Computed values

Compound	Symmetry	System	lab value	Method	Remark	Result
orthorhombic Rb₂Pd₃Se₄	Fddd	-	-	r2SCAN+rVV10	-	electron effective mass along the c axis 0.77 m0; me*[010] 0.80 m0; me* along a 1.3 m0
ZnTiF6	R-3	Nb on Ti's site	-	r2SCAN with HSE06 band edges	further charges may be stable	ε(+/0) − Ev 5.16 eV
tetragonal Ba₄Ge₃O₁₀	I4/mmm	uniaxial [110] strain of -0.75%	-	HSE06	-	calculated band gap 2.14 eV
Mn2Fe3Ti(PO4)6	P1	-	-	r2SCAN+U	-	energy above the convex hull 27 meV per atom; density 3.40 g cm⁻³
tetragonal Mn₂CoSi	I4/mmm	-	-	r²SCAN	-	enthalpy of formation -0.34 eV per atom
Sc2RuPd	P4/mmm	on the lattice of Sc2RuNi	-	r²SCAN	-	density of states N(E) averaged over approximately EF ± 0.2 eV 0.278 states/eV per atom
rhombohedral NaNbN₂	R3̄m	-	-	GW (G0W0 from r2SCAN)	-	calculated minimum direct band gap 2.07 eV; Z factor at the valence band edge 0.74; quasiparticle renormalization factor Z at the CBM 0.76; calculated energy gap including spin-orbit interaction 1.78 eV; calculated direct band gap with SOC 2.05 eV
Ti4Cu2O	Fd-3m	-	-	r²SCAN	-	minimum Ti–O interatomic distance 2.12 Å; minimum Ti–Cu interatomic distance 2.47 Å
Fm3̄m TiN(100)/R3̄ CaPdF₆(011̄2) interface	-	-	-	r2SCAN+rVV10	-	minimum interfacial distance 1.75 Å; interface dipole -3.54 eV
4H-Ag	P63/mmc	+1% biaxial strain in the (0001) plane	unstrained Ag (Fm-3m): band gap = 0 eV (a metal, no gap)	LDA	-	calculated band gap 0.00 eV
hexagonal SrNiAs	P6₃/mmc	-	-	r²SCAN	-	magnetization 0.042 T; Fermi-level spin polarization -51 %
Pt4Ge2Bi3	C2/m	-	-	r²SCAN	-	real dielectric function ε1(633 nm) -3.9; imaginary part of the relative permittivity at 633 nm 27